Simulation summary

Experimentally, Ca3P2 (phase not stated) has a standard entropy of 123.9 J/(mol K) (298 K). r2SCAN+rVV10 predicts that Ca3P2 (C2/m) has a vibrational entropy (50 K) of 11.5 J/(mol K), a vibrational entropy (100 K) of 44.5 J/(mol K), a vibrational entropy (200 K) of 106.0 J/(mol K), a vibrational entropy (298 K) of 150.5 J/(mol K), a vibrational entropy (600 K) of 234.0 J/(mol K) and a vibrational entropy (1000 K) of 297.0 J/(mol K).